the Fe-Co-Ga compound FeCoGa₂ (P4/mmm, #123) was studied in r²SCAN, where its elastic constant (C11) equals 295 GPa, its elastic constant (C12) equals 56.6 GPa, its elastic constant (C13) equals 117 GPa, its elastic constant (C33) equals 283 GPa, its elastic constant (C44) equals 98.8 GPa and its elastic constant (C66) equals 3.2 GPa.

Within r2SCAN+rVV10 and r2SCAN, Ag1 Au1 Ba1 Se4 Sn1 (C2, #5) is found to have an elastic constant (C44) of 11.9 GPa, an elastic constant (C55) of 12.8 GPa, an elastic constant (C66) of 11.2 GPa, an elastic constant (C15) of -12.9 GPa, an elastic constant (C25) of 0.5 GPa and an elastic constant (C35) of -7.6 GPa.